Calculated properties

orthorhombic W$_{3}$Ta (Immm) was studied in SevenNet-0 (machine-learned potential), where its unit-cell volume (Z = 2) equals 132.9 Å³.